DFT results

TaNb3Mo (space group P-1, #2), bismuth on the tantalum site (Bi_{Ta}), 1/6 substitution / r2SCAN+SOC / electronic density of states near the Fermi level (within about 0.4 eV) 0.962 states/eV per atom
MnV3O8 (space group Cm, #8) / r2SCAN+U / elastic tensor component C11 243 GPa / elastic tensor component C12 101 GPa / elastic tensor component C13 99.1 GPa / elastic tensor component C22 326 GPa / elastic tensor component C23 73.2 GPa / elastic tensor component C33 211 GPa
Mn3FeB3C (space group Pm, #6), (001)-plane biaxial strain: +2.4%, cell clamped out of plane / HISS / total magnetic moment per atom 1.4 μ_B/atom
Ba3LaB24 (space group P4/mmm, #123) / r2SCAN / real part of the dielectric constant at a wavelength of 633 nm 8.8 / absorptive part ε2 of the complex permittivity for 633 nm light 1.2
Mg2NiPdAs2 (space group Ibam) / r2SCAN / PDOS(EF) of nickel 3d orbitals per eV per atom of Ni 0.78 / PDOS(EF) of palladium 4d orbitals per eV per atom of Pd 0.30 / PDOS(EF) of arsenic 4s orbitals per eV per atom of As 0.019 / PDOS(EF) of arsenic 4p orbitals per eV per atom of As 0.47
Ge2ON2 (space group Cmc2_1, #36), germanium vacancy (V_{Ge}) / r2SCAN with HSE06 band edges (remark: further charges may be stable) / ZPL position for electron capture by a center of charge +1 2.91 eV / relaxation energy E_rel (electron capture, initial charge +1) 1.58 eV / free-to-bound emission peak (radiative electron capture, initial q = +1) 1.34 eV / luminescence band width at 300 K for capture of an electron by the defect with charge +1 0.75 eV
Na2ZnSe2 (space group Ibam, #72) / r2SCAN+rVV10 / heat of formation -1.1 eV atom⁻¹
CaAuBiSe3(010) surface (space group P2_1/m, #11), slab thickness = 8.1 Å / PBEsol / surface formation energy 0.5 J/m^2